Within r²SCAN, the (10-10) surface of BiAlIrO6 (space group P-31c) (ending in half a plane of Bi2O4 over AlIr) is found to have an E<sub>surf</sub> of 1.0 J/m2. Within r²SCAN, orthorhombic Cr2 S4 Y1 (space group #74) is found to have a distance to the convex hull of 54 meV atom⁻¹, an atomisation energy per atom of 4.72 eV/atom and a density of 3.73 g/cm3. Within HSE06, an arsenic substitutional on silicon (As<sub>Si</sub>) in a-Hf<sub>2</sub>Si<sub>2</sub>N<sub>2</sub>O<sub>5</sub> (remark: this method missed its lab check in oxides; a learned potential made the glass) is found to have a SD of vertical charge transition level from E<sub>VBM</sub> across defect sites (q: 0 → +1) of 0.61 eV and a SD of vertical charge transition level from E<sub>VBM</sub> across defect sites (q: 0 → -1) of 0.56 eV. CdHg2ZnTe4 (space group P-4m2) was studied in PBEsol+D3, where its average volume per atom equals 32 Å³/atom. Within r2SCAN+U, monoclinic Bi3 Cu2 O14 Sb3 (space group #12) is found to have an average volume per atom of 13 Å³/atom. Within r2SCAN+U, trigonal Ba3 Fe2 O9 Y1 (space group #164) is found to have a mean Bader atomic volume of barium of 21.2 Å^3, a mean Bader atomic volume of yttrium of 11.6 Å^3, a mean Bader atomic volume of iron of 6.9 Å^3 and a mean Bader atomic volume of oxygen of 12.6 Å^3. tetragonal Ga1 N1 Sr1 (space group #129) was studied in HSE06, where its incompressibility equals 64 GPa. trigonal Co2 Fe1 Si6 (space group #164) was studied in r²SCAN, where its incompressibility equals 179 GPa. orthorhombic Bi1 Sc3 Te3 Y1 (space group #38) was studied in LDA, where its calculated band gap equals 0.0 eV. diamond (C) (+3.38% [001]/[110] shear strain) was studied in LDA, where its strain-induced change in total energy equals 11.65 meV atom⁻¹ and its shear stress equals 20.05 GPa. Within r²SCAN, the (11-20) surface plane of rhombohedral Hf2 Ni1 Pt1 Si2 (space group #160) (t<sub>film</sub> = 4.2 Å) is found to have a calculated minimum direct energy gap of 0.189 eV. Within r²SCAN, a neutral Li vacancy in LiNb10O18 (space group P21/c) (Li-rich) (remark: Another defect let the crystal relax to a form that is 18 meV per atom lower, so the crystal is unstable at 0 K, and these numbers are for the undistorted form) is found to have an E<sub>form</sub> of 0.9 eV. Within GGA-PBEsol, a neutral K vacancy (V_K) in beta1-K2ThF6 (27-atom cell, from the pure elements) is found to have an E<sub>form</sub> of 6.7 eV. Within r²SCAN, orthorhombic Fe1 Mo2 Pt1 (space group #47) is found to have a largest on-site spin moment (sphere-integrated) of 2.50 Bohr magnetons. Within rVV10, a two-dimensional structure of monoclinic Bi1 Mg1 Zn1 (space group #12) (1 ML) (remark: doubtful) is found to have a work function Φ of 4.2 eV. The (001) surface of beta-TaON (space group P21/c) (ending in N over O, from the bulk band edges) was studied in HSE06, where its surface electron affinity χ equals 4.7 eV. B2 FeCo was studied in r²SCAN, where its averaged Fe self-IFC equals 193 N/m and its averaged Co self-IFC equals 196 N/m. Within r2SCAN and r2SCAN+rVV10, Ga2GeTe (space group I-42d) is found to have a maximum polar-mode LO frequency ω<sub>LO</sub> of 299 1/cm. monoclinic Fr2 O3 Th1 (space group #12) was studied in r²SCAN, where its E<sub>f</sub> equals -2.6 eV/atom. trigonal Cs1 Ge1 I6 Nd1 (space group #149) was studied in r2SCAN+rVV10 (remark: 4f levels left out), where its distance to the convex hull equals 63 meV atom⁻¹, its density equals 4.24 g/cm3 and its heat of formation with spin-orbit effects included equals -1.176 eV/atom. orthorhombic Mg2 Sc1 Sn2 (space group #63) was studied in r²SCAN, where its wavelength of the reflectance dip equals 740 nm and its reflectance at the dip equals 63 %. Within rev-vdW-DF2, rhombohedral Sb2 Se2 Te1 (space group #160) (ε = +1% along [0001], all other strain components zero) is found to have a calculated minimum direct energy gap of 0.353 eV. orthorhombic Au1 In1 Sr1 (space group #62) was studied in r²SCAN, where its G-modulus equals 20.9 GPa, its Young modulus equals 55.7 GPa, its negative ratio of transverse to axial strain equals 0.33, its density equals 8.41 g/cm3, its B equals 54.9 GPa and its Ranganathan–Ostoja-Starzewski anisotropy index equals 1.0. fluorite-type PtAl2 (space group Fm-3m) (-3.6% uniaxial strain along [001], other dimensions held) was studied in MEAM (force field), where its lowest optical-branch frequency at the BZ center (negative for an imaginary mode) equals 351.1 1/cm.